Compound & System & Method & Remark & Defect formation enthalpy in charge state 0 [eV] & Defect formation enthalpy in charge state -1 [eV] \\
\hline
amorphous O$_{60}$Y$_{40}$ & strontium on the yttrium site, site-averaged, E$_F$ at VBM, μ from fcc Sr and hcp Y & r²SCAN & the same calculation in HSE06 failed its lab check; a learned potential made the glass & 4.17 & 4.56 \\